compound	space group	method	result
CuAg2Ca3	No. 65	PET-MAD-S 1.6 (machine-learned potential)	unit cell volume (Z = 2) 286.9 Å³
NiZrGe2Si2	No. 22	MACE-MPA-0 (machine-learned potential)	unit cell volume (Z = 4) 375.5 Å³
Hf4Ca3SrO12	No. 6	r2SCAN+rVV10	unit cell volume 256.8 Å³; number of formula units Z 1
Hg4STe3	R3m	PET-OMat-S (machine-learned potential)	cell volume (hexagonal axes) 825.5 Å³; number of atoms in the cell 24
CdZnS2	P3m1	PBE	unit cell volume 92.24 Å³; number of atoms in the cell 4; volume per atom 23.06 Å³
ZnMgPb2Te4	No. 6	PBEsol	cell volume V 291.3 Å³; number of formula units Z 1; volume per atom 36.42 Å³
Al3Sc9O2	No. 164	r²SCAN	volume of the unit cell 255.9 Å³; number of formula units Z 1; volume per atom 18.28 Å³
MoW2Ti2ScC6	No. 160	r²SCAN	unit-cell volume (hexagonal axes, Z = 3) 375.5 Å³
Y2Ge2O7	P43212	r2SCAN+D3(BJ)-ATM	unit cell volume 572.8 Å³; number of formula units Z 4
omega-phase titanium	-	PBEsol	unit cell volume 49.34 Å³; number of atoms in the cell 3
VAg3Sc3Se8	No. 166	r²SCAN	volume of the unit cell (hexagonal axes, 45 atoms) 1022 Å³
In4C2Ge	R3m	r2SCAN+rVV10	volume of the unit cell (hexagonal axes) 429.9 Å³; number of atoms in the cell 21